{"compound": "Mo2 Nb2 Ta1", "space_group": "Cmcm", "method": "r2SCAN meta-GGA", "volume of the unit cell [Å³]": 338.2, "number of atoms in the cell": 20}
{"compound": "Co1 H2 Pd2", "space_group": "I4/mmm", "method": "DFT (PBE)", "volume of the unit cell [Å³]": 97.80, "number of formula units Z": 2}
{"compound": "Cu3 Fe6 Ni2 Pd1", "space_group": "P4/mmm", "method": "DFT (PBEsol)", "volume of the unit cell (Z = 1) [Å³]": 137.9}
{"compound": "MAX-phase Zr₂InN", "method": "PET-OMat-S (machine-learned potential)", "volume of the unit cell (8 atoms) [Å³]": 141.5}
{"compound": "tetragonal Mo₅Si₃", "space_group": "I4/mcm", "method": "DFT (PBE)", "volume of the unit cell [Å³]": 461.1, "number of atoms in the cell": 32, "volume per atom [Å³]": 14.41}
{"compound": "U2 V1", "space_group": "P6/mmm", "method": "r2SCAN meta-GGA", "volume of the unit cell (Z = 1) [Å³]": 51.15}
{"compound": "Co1 Hf1 Ni1 Si2 Ta1", "space_group": "R3m", "method": "r2SCAN meta-GGA", "volume of the unit cell (hexagonal axes, Z = 3) [Å³]": 273.4}
{"compound": "ZrV2H4", "space_group": "I41/a", "method": "DFT (PBE)", "volume of the unit cell (Z = 4) [Å³]": 234.7}
{"compound": "Ag1 Au2 Pd1", "space_group": "P4/mmm", "method": "r2SCAN meta-GGA", "volume of the unit cell (Z = 1) [Å³]": 67.00}
{"compound": "As1 Bi6 Sb2 Sn3", "space_group": "C2/m", "method": "MACE-MPA-0 (machine-learned potential)", "volume of the unit cell [Å³]": 750.9, "number of formula units Z": 2}
{"compound": "C6 Si1 Sn1", "space_group": "I4̄", "method": "GFN1-xTB (tight binding)", "volume of the unit cell [Å³]": 135.2, "number of formula units Z": 2, "volume per atom [Å³]": 8.447}
{"compound": "L-Mg₂NF", "method": "DFT (PBE)", "volume of the unit cell [Å³]": 181.1, "number of atoms in the cell": 16}
{"compound": "O8 Sc1 Ta2 Y1", "space_group": "P2", "method": "DFT (PBEsol)", "volume of the unit cell (Z = 1) [Å³]": 144.9}
{"compound": "Ga1 Pt4 Sb3 Sr2", "space_group": "P4̄m2", "method": "r2SCAN meta-GGA", "volume of the unit cell (10 atoms) [Å³]": 223.7, "volume per atom [Å³]": 22.37}
{"compound": "Mn1 Pd2 Zn1", "space_group": "Pmmm", "method": "DFT (PBE)", "volume of the unit cell (Z = 1) [Å³]": 58.87}
{"compound": "S2 Se3 Zn5", "space_group": "Imm2", "method": "SOGGA", "volume of the unit cell [Å³]": 417.1, "number of formula units Z": 2, "volume per atom [Å³]": 20.85}
{"compound": "Hg3 Se2 Te1", "space_group": "Imm2", "method": "r2SCAN meta-GGA", "volume of the unit cell [Å³]": 377.5, "number of atoms in the cell": 12}
{"compound": "Hf3 Sn1", "space_group": "Pm3̄m", "method": "DFT-LDA", "volume of the unit cell (4 atoms) [Å³]": 81.20, "volume per atom [Å³]": 20.30}
{"compound": "Ga2 La1", "space_group": "P6/mmm", "method": "PW91", "volume of the unit cell (Z = 1) [Å³]": 72.20}
{"compound": "Ir1 La2", "space_group": "P3̄m1", "method": "r2SCAN+SOC", "volume of the unit cell [Å³]": 107.0, "number of atoms in the cell": 3, "volume per atom [Å³]": 35.67}
{"compound": "NaCaAsO4", "space_group": "I-4", "method": "r2SCAN meta-GGA", "volume of the unit cell [Å³]": 244.6, "number of atoms in the cell": 14, "volume per atom [Å³]": 17.47}
{"compound": "As2 S3", "space_group": "Pnma", "method": "rVV10", "volume of the unit cell [Å³]": 453.2, "number of atoms in the cell": 20}
{"compound": "Cu1 In1 Se2", "space_group": "P4̄m2", "method": "PBE+D3(BJ)", "volume of the unit cell [Å³]": 97.67, "number of atoms in the cell": 4, "volume per atom [Å³]": 24.42}
{"compound": "B1 Ir4 K2 P3", "space_group": "P4mm", "method": "r2SCAN meta-GGA", "volume of the unit cell (10 atoms) [Å³]": 195.8, "volume per atom [Å³]": 19.58}